With r2SCAN+rVV10, we obtain for AuTa (P4/mmm, No. 123) a W_adh with MgO(001) (DFT, r²SCAN+rVV10) of 3.17 J/m2.